Simulation summary

| compound | symmetry | method | result |
|---|---|---|---|
| Mg2AuGa3 | P3m1 | DFT (r2SCAN) | ΔE_f -0.3 eV/atom |
| ordered RbMg₀.₅Cd₀.₅Bi | P4̄m2 | r²SCAN+rVV10 | energy above hull (E_hull) 0.0 meV per atom; cohesion energy 2.17 eV/atom; density 5.71 g/cm³; DFT+SOC formation energy -0.506 eV/atom |